First-principles data

| formula | symmetry | system | method | result |
|---|---|---|---|---|
| Sc2ZrS3 | P63/mmc | - | DFT-r2SCAN | formation energy -1.95 eV per atom |
| tetragonal CaLa2Mg5 | I4/mmm | - | DFT-r2SCAN | electrons per atom (filled shells, La 5d) 2.9; band centre from the Fermi level (filled shells, La 5d) -1.05 eV; electrons per atom (filled shells, La 4f) 0.1; band centre from the Fermi level (filled shells, La 4f) -0.58 eV |
| trigonal cerium oxyselenide | P-3m1 | - | r2SCAN shifted to the HSE06 gap | refractive index at 589 nm (across c) 2.44; refractive index at 589 nm (along c) 2.36 |
| Cr2RuRh | Cm | - | DFT-r2SCAN | computed band gap 0.00 eV |
| Ir4Ni | R-3m | -3% biaxial strain in the (0001) plane | DFT-r2SCAN | lattice constant a 2.618 Å; lattice constant c 32.87 Å; density 21.13 g/cm³; mean distance to the nearest neighbour 2.590 Å; shortest distance from Ir to its first shell of neighbours 2.571 Å; longest distance from Ir to its first shell of neighbours 2.728 Å |
| orthorhombic CaAs2 | Pnma | - | DFT-r2SCAN | formation energy -0.86 eV per atom |
| tetragonal Ba4Pu3O10 | I4/mmm | - | DFT-HSE06 | computed band gap 3.50 eV |
| Sr2TeF2 | I4/mmm | at 600 K | DFT-r2SCAN | lattice thermal conductivity (a) 2.1 W/(m K); lattice thermal conductivity (b) 2.1 W/(m K); lattice thermal conductivity (c) 1.4 W/(m K) |